Simulation summary

crystal  symmetry  method  remark  result
triclinic KMg(CO3)(HCO3)  P1  PBE0  -  magnetic moment 0.00 μB/formula unit
Co3Cu4Al5  Cmm2  PBEsol  another spin order may be lower  total magnetic moment 2.18 μB per formula unit
tetragonal Fe5Co3Pd2  P4/mmm  r2SCAN  another spin order may be lower  magnetic moment per formula unit 21.61 μB
monoclinic V5Se8  C2/m  r²SCAN+rVV10  -  magnetic moment 9.00 μB/formula unit
monoclinic Co2(TeO3)Cl2  P2_1/m  r²SCAN+rVV10  -  net magnetic moment 0.00 μB/formula unit
orthorhombic Y2MnV3Al4C2  Fmmm  r²SCAN+rVV10  not the ground state  net magnetic moment 3.96 μB/formula unit
CdGaAlSe4  I-4  r²SCAN+rVV10  -  total spin moment per formula unit 0.00 μB
trigonal Zn3In2Se6  P3m1  r²SCAN+rVV10  -  total spin moment 0.00 μB per formula unit
orthorhombic K2CuMn2(SeH)Se3  Aem2  r2SCAN  -  total magnetic moment 0.00 μB per formula unit
TbFeAl  Amm2  r2SCAN  4f moments left out  total spin moment 0.74 μB per formula unit
MoAg6  Fm-3m  vdW-DF  another spin order may be lower  net magnetic moment 4.03 μB per formula unit
tetragonal BiMgSbO6  P4_2nm  HSE06  -  net magnetic moment 0.00 μB/formula unit
orthorhombic Fe3Co2Pt  Cmmm  r2SCAN  another spin order may be lower  total magnetic moment 12.41 μB/formula unit
triclinic C7H7CeN2O8  P-1  r²SCAN+rVV10  -  total spin moment 1.0 μB per formula unit
MnCo2Al  Pm-3m  r²SCAN+rVV10  another spin order may be lower  total magnetic moment 4.58 μB per formula unit
Rh2RuTe6  P2/m  r²SCAN+rVV10  -  magnetic moment 0.00 μB/formula unit
monoclinic TiTaOs8  Pm  r2SCAN  -  magnetic moment 0.00 μB/formula unit
monoclinic magnesium metagermanate  C2/m  r2SCAN  -  magnetic moment per formula unit 0.00 μB
NiAs-type manganese telluride  -  PBE  not the ground state  total spin moment per formula unit 4.12 μB
tetragonal V4SiAs4  P4/mmm  r²SCAN+rVV10  -  total magnetic moment 0.00 μB per formula unit
tetragonal FeCo3PtNi3  P-4m2  PW91  another spin order may be lower  magnetic moment 9.58 μB/formula unit
monoclinic Zr2NiP  P2_1/m  r2SCAN  -  magnetic moment 0.00 μB/formula unit
MgOsIr2  Imm2  r2SCAN  -  net moment per formula unit 0.00 μB
rhombohedral LuAgS2  R-3m  HSE06  -  M_tot per f.u. 0.00 μ_B
orthorhombic CaMgMn2O4  Pmn2_1  HSEsol  -  total spin moment 0.00 μB/formula unit
orthorhombic KTlY2Hg2Te6  Pmmn  r2SCAN  -  magnetic moment per formula unit 0.00 μB
tetragonal BaP4  I-4m2  r²SCAN+rVV10  -  net moment 0.00 μB/formula unit
Cs3WS4  Pnma  r²SCAN+rVV10  -  M_tot per f.u. 0.00 μ_B
Rb2YOsO6  Fm-3m  r2SCAN  -  total magnetic moment 0.00 μB per formula unit
Gd2Pd6In  P-3m1  HSE06  another spin order may be lower  total spin moment 14.43 μB per formula unit
NaCrF4  P2/m  PBE+U  another spin order may be lower  magnetic moment per formula unit 3.0 μB
tetragonal Ti3HfCu2  P4/mmm  HSE06  another spin order may be lower  total spin moment 1.68 μB per formula unit